Computed values

Within PBEsol+DMFT, RuGaH₆ in R-3 is found to have a long-time d-shell moment in the paramagnet (maximum over sites) of 0.978 μ_B and a largest unscreened (instantaneous) d-shell local moment of 1.531 μ_B.

MnRh3Al4 in P4/mmm was studied in PBEsol+DMFT, where its long-time d-shell moment in the paramagnet (maximum over sites) equals 1.894 μ_B, its largest unscreened (instantaneous) d-shell local moment equals 2.535 μ_B and its mass enhancement factor equals 3.471.

Within PBEsol+DMFT, Tl-2212 (Ba₂CaCu₂Tl₂O₈) is found to have a long-time d-shell moment in the paramagnet (maximum over sites) of 0.128 μ_B, a largest unscreened (instantaneous) d-shell local moment of 0.726 μ_B and a mass enhancement factor of 1.424.

Within PBEsol+DMFT, HfTiNiSi₃ in Amm2 is found to have a long-time d-shell moment in the paramagnet (maximum over sites) of 0.185 μ_B, a largest unscreened (instantaneous) d-shell local moment of 1.637 μ_B and a mass enhancement factor of 1.196.

TiPtPd₂ in P4/mmm was studied in PBEsol+DMFT, where its long-time d-shell moment in the paramagnet (maximum over sites) equals 0.123 μ_B, its largest unscreened (instantaneous) d-shell local moment equals 1.581 μ_B and its mass enhancement factor equals 1.169.

Within PBEsol+DMFT, a neutral As vacancy (VAs) in BaMnFeAs₂ in I-4m2 (25-atom simulation cell) is found to have a long-time d-shell moment in the paramagnet (maximum over sites) of 3.816 μ_B and a largest unscreened (instantaneous) d-shell local moment of 3.918 μ_B.

Within PBEsol+DMFT, Pd₃Ni in I4/mmm is found to have a long-time d-shell moment in the paramagnet (maximum over sites) of 0.802 μ_B and a largest unscreened (instantaneous) d-shell local moment of 1.056 μ_B.

Within PBEsol+DMFT, PdNi₂InSb in P3m1 (at 7.5 GPa) is found to have a long-time d-shell moment in the paramagnet (maximum over sites) of 0.082 μ_B, a largest unscreened (instantaneous) d-shell local moment of 0.971 μ_B and a mass enhancement factor of 1.229.

Within PBEsol+DMFT, Ba₃CaTi₄O₁₀ in I4/mmm is found to have a long-time d-shell moment in the paramagnet (maximum over sites) of 0.189 μ_B, a largest unscreened (instantaneous) d-shell local moment of 1.303 μ_B and a mass enhancement factor of 1.337.

NiSeS in R-3m was studied in PBEsol+DMFT, where its long-time d-shell moment in the paramagnet (maximum over sites) equals 0.118 μ_B, its largest unscreened (instantaneous) d-shell local moment equals 1.095 μ_B and its mass enhancement factor equals 1.235.

Zr₄RuN₄ in I4/m was studied in PBEsol+DMFT, where its long-time d-shell moment in the paramagnet (maximum over sites) equals 0.292 μ_B, its largest unscreened (instantaneous) d-shell local moment equals 1.470 μ_B and its mass enhancement factor equals 1.148.

Within PBEsol+DMFT, CoPt₄Ni₄ in I4/mmm is found to have a long-time d-shell moment in the paramagnet (maximum over sites) of 1.344 μ_B, a largest unscreened (instantaneous) d-shell local moment of 1.806 μ_B and a mass enhancement factor of 2.200.